According to r2SCAN+rVV10, CdI2-type silicon disulfide has a κL along a at 300 K (BTE, r2SCAN) of 35.53 W/m·K, a lattice contribution to the thermal conductivity along b at 300 K (Boltzmann transport, r2SCAN meta-GGA) of 35.53 W/m·K, a lattice contribution to the c-axis thermal conductivity at 300 K from Boltzmann transport theory at the r2SCAN level of 2.90 W/m·K, a thermal-conductivity-weighted median phonon mean free path at 300 K from r2SCAN BTE calculations of 29.9 nm, an isotopically pure average lattice thermal conductivity at 300 K (r2SCAN, BTE) of 24.99 W/m·K and a four-phonon contribution to the total scattering rate of heat-carrying phonons at 300 K (BTE, r2SCAN) of 3.6 %.
When CdSnP2 (I-42d) is measured, the thermal conductivity is 14 W/(m K) (chalcopyrite, 300 K). According to r2SCAN+rVV10, chalcopyrite CdSnP2 [I-42d] has a κL along a at 300 K (BTE, r2SCAN) of 16.73 W/m·K, a lattice contribution to the thermal conductivity along b at 300 K (Boltzmann transport, r2SCAN meta-GGA) of 16.73 W/m·K, a lattice contribution to the c-axis thermal conductivity at 300 K from Boltzmann transport theory at the r2SCAN level of 17.03 W/m·K, a thermal-conductivity-weighted median phonon mean free path at 300 K from r2SCAN BTE calculations of 327.5 nm, an isotopically pure average lattice thermal conductivity at 300 K (r2SCAN, BTE) of 17.60 W/m·K and a four-phonon contribution to the total scattering rate of heat-carrying phonons at 300 K (BTE, r2SCAN) of 18.3 %.
According to r²SCAN, SrMn4O8 (strontium manganese oxide) [C2/m] (remark: without scattering by spins) has a κL along a at 300 K (BTE, r2SCAN) of 8.29 W/m·K, a lattice contribution to the thermal conductivity along b at 300 K (Boltzmann transport, r2SCAN meta-GGA) of 15.10 W/m·K, a lattice contribution to the c-axis thermal conductivity at 300 K from Boltzmann transport theory at the r2SCAN level of 6.08 W/m·K, an isotopically pure average lattice thermal conductivity at 300 K (r2SCAN, BTE) of 9.44 W/m·K and a max. principal κL (300 K, BTE, r2SCAN) of 15.10 W/m·K.
At the r2SCAN+rVV10 level, Zn7CoTe8 (zinc cobalt telluride) [P-4m2] (remark: without scattering by spins) shows a κL along a at 300 K (BTE, r2SCAN) of 21.01 W/m·K, a lattice contribution to the thermal conductivity along b at 300 K (Boltzmann transport, r2SCAN meta-GGA) of 21.01 W/m·K, a lattice contribution to the c-axis thermal conductivity at 300 K from Boltzmann transport theory at the r2SCAN level of 14.37 W/m·K, an isotopically pure average lattice thermal conductivity at 300 K (r2SCAN, BTE) of 19.50 W/m·K and a max. principal κL (300 K, BTE, r2SCAN) of 21.01 W/m·K.
At the r2SCAN+rVV10 level, MgSb2Te4 [R-3m] shows a κL along a at 300 K (BTE, r2SCAN) of 2.02 W/m·K, a lattice contribution to the thermal conductivity along b at 300 K (Boltzmann transport, r2SCAN meta-GGA) of 2.02 W/m·K, a lattice contribution to the c-axis thermal conductivity at 300 K from Boltzmann transport theory at the r2SCAN level of 0.68 W/m·K, a thermal-conductivity-weighted median phonon mean free path at 300 K from r2SCAN BTE calculations of 14.0 nm, an isotopically pure average lattice thermal conductivity at 300 K (r2SCAN, BTE) of 1.58 W/m·K and a four-phonon contribution to the total scattering rate of heat-carrying phonons at 300 K (BTE, r2SCAN) of 9.4 %.
At the r²SCAN level, Gd3YO6 (gadolinium yttrium oxide) [R-3] (remark: without scattering by spins) shows a κL along a at 300 K (BTE, r2SCAN) of 10.47 W/m·K, a lattice contribution to the thermal conductivity along b at 300 K (Boltzmann transport, r2SCAN meta-GGA) of 10.47 W/m·K, a lattice contribution to the c-axis thermal conductivity at 300 K from Boltzmann transport theory at the r2SCAN level of 9.54 W/m·K, an isotopically pure average lattice thermal conductivity at 300 K (r2SCAN, BTE) of 10.22 W/m·K and a max. principal κL (300 K, BTE, r2SCAN) of 10.47 W/m·K.